Calculated properties

Ba5Nb4O15 [P-3m1] | r²SCAN | average polar optical phonon energy ħω_po 63 meV | mean energy of the phonon modes ⟨E_ph⟩ 38 meV